First-principles data

At the r2SCAN+rVV10 level, the (010) face of Al1 Cd1 Cu1 Te3 in #8 (terminated by Al1 Cd1 Cu1 Te3 over Al1 Cd1 Cu1 Te3) shows an outward displacement of the outermost Cd atoms relative to the slab centre of -0.56 Å, an outward displacement of the outermost Al atoms relative to the slab centre of -0.62 Å and an outward displacement of the outermost Cu atoms relative to the slab centre of -0.61 Å. At the r²SCAN level, the (110) face of Al1 Mn4 Zr1 in #216 (terminated by a half layer of Mn over ZrMn2Al) shows an outward displacement of the outermost Mn atoms relative to the slab centre of 0.10 Å. At the r²SCAN level, the (010) surface of Mo2C in Pnnm (ending in Mo over C) shows an outward displacement of the outermost Mo atoms relative to the slab centre of -0.24 Å. According to r²SCAN, the (101) surface of SrMgO2 in Pnma (ending in Mg over O) has an outward displacement of the outermost Mg atoms relative to the slab centre of -0.19 Å. At the r²SCAN level, the (111) surface of Fe2MnGa in P4/mmm (ending in Fe2MnGa over Fe2MnGa) shows an outward displacement of the outermost Mn atoms relative to the slab centre of 0.11 Å, an outward displacement of the outermost Fe atoms relative to the slab centre of -0.11 Å and an outward displacement of the outermost Ga atoms relative to the slab centre of 0.16 Å. According to r²SCAN, the (101) surface of Li2SrGeS4 in I-42m (ending in half a plane of Sr over S) has an outward displacement of the outermost Sr atoms relative to the slab centre of -0.49 Å. According to r²SCAN, the (110) face of In1 Pd2 Pr2 in #127 (terminated by a half layer of In over Pr) has an outward displacement of the outermost In atoms relative to the slab centre of -0.23 Å. At the r²SCAN level, the (101) surface of U3Si in I4/mcm (ending in U over USi) shows an outward displacement of the outermost U atoms relative to the slab centre of 0.00 Å.